DFT results

Q: What does r2SCAN+D4, for the best-conducting or the mean polarisation give for ZrCl3 (space group R-3c)?
A: The photon energy at which the imaginary part of the interband dielectric function reaches 1 (highest-conductivity polarization or polarization average) is 5.00 eV and the lowest plasmon excitation energy (polarization-averaged or polarized along the best-conducting direction) is 2.39 eV.

Task: estimate the r2SCAN, for the best-conducting or the mean polarisation result for IrBr2F2 (space group Cmmm).
Answer: photon energy at which the imaginary part of the interband dielectric function reaches 1 (highest-conductivity polarization or polarization average) 1.77 eV and lowest plasmon excitation energy (polarization-averaged or polarized along the best-conducting direction) 1.36 eV

Task: estimate the r2SCAN+rVV10, for the best-conducting or the mean polarisation result for Bi4Rb5 (space group C2/m).
Answer: photon energy at which the imaginary part of the interband dielectric function reaches 1 (highest-conductivity polarization or polarization average) 0.31 eV and lowest plasmon excitation energy (polarization-averaged or polarized along the best-conducting direction) 0.82 eV

Q: What does r2SCAN+rVV10, for the best-conducting or the mean polarisation give for Ba2Sb (space group I4/mmm)?
A: The photon energy at which the imaginary part of the interband dielectric function reaches 1 (highest-conductivity polarization or polarization average) is 0.33 eV.

Q: What does r2SCAN+rVV10, for the best-conducting or the mean polarisation give for CsZr2Te6 (space group Immm)?
A: The photon energy at which the imaginary part of the interband dielectric function reaches 1 (highest-conductivity polarization or polarization average) is 1.04 eV and the lowest plasmon excitation energy (polarization-averaged or polarized along the best-conducting direction) is 12.20 eV.

Q: What does r2SCAN, for the best-conducting or the mean polarisation give for CSc2Sn (space group P63/mmc)?
A: The photon energy at which the imaginary part of the interband dielectric function reaches 1 (highest-conductivity polarization or polarization average) is 0.56 eV and the lowest plasmon excitation energy (polarization-averaged or polarized along the best-conducting direction) is 13.93 eV.

Task: estimate the r2SCAN, for the best-conducting or the mean polarisation result for HfBr3 (space group P63/mcm).
Answer: photon energy at which the imaginary part of the interband dielectric function reaches 1 (highest-conductivity polarization or polarization average) 0.54 eV and lowest plasmon excitation energy (polarization-averaged or polarized along the best-conducting direction) 2.17 eV

Task: estimate the r2SCAN+rVV10, for the best-conducting or the mean polarisation result for Ag4O4V (space group I-4).
Answer: photon energy at which the imaginary part of the interband dielectric function reaches 1 (highest-conductivity polarization or polarization average) 0.47 eV

Task: estimate the r2SCAN+rVV10, for the best-conducting or the mean polarisation result for ReO2F (space group Cmmm).
Answer: photon energy at which the imaginary part of the interband dielectric function reaches 1 (highest-conductivity polarization or polarization average) 0.36 eV and lowest plasmon excitation energy (polarization-averaged or polarized along the best-conducting direction) 2.40 eV

Task: estimate the r2SCAN, for the best-conducting or the mean polarisation result for TlBa2TeO6 (space group Fm-3m).
Answer: photon energy at which the imaginary part of the interband dielectric function reaches 1 (highest-conductivity polarization or polarization average) 1.83 eV and lowest plasmon excitation energy (polarization-averaged or polarized along the best-conducting direction) 1.35 eV

Q: What does r2SCAN+rVV10, for the best-conducting or the mean polarisation give for ClNTa (space group Pmmn)?
A: The photon energy at which the imaginary part of the interband dielectric function reaches 1 (highest-conductivity polarization or polarization average) is 0.37 eV and the lowest plasmon excitation energy (polarization-averaged or polarized along the best-conducting direction) is 3.06 eV.

Task: estimate the r2SCAN, for the best-conducting or the mean polarisation result for AlSiSr (space group P-6m2).
Answer: photon energy at which the imaginary part of the interband dielectric function reaches 1 (highest-conductivity polarization or polarization average) 0.86 eV and lowest plasmon excitation energy (polarization-averaged or polarized along the best-conducting direction) 12.75 eV

Q: What does r2SCAN+rVV10, for the best-conducting or the mean polarisation give for CsI3Tl (space group Cm)?
A: The photon energy at which the imaginary part of the interband dielectric function reaches 1 (highest-conductivity polarization or polarization average) is 4.10 eV and the lowest plasmon excitation energy (polarization-averaged or polarized along the best-conducting direction) is 2.60 eV.

Task: estimate the r2SCAN+rVV10, for the best-conducting or the mean polarisation result for K4HCl2 (space group R-3m).
Answer: photon energy at which the imaginary part of the interband dielectric function reaches 1 (highest-conductivity polarization or polarization average) 4.80 eV and lowest plasmon excitation energy (polarization-averaged or polarized along the best-conducting direction) 1.52 eV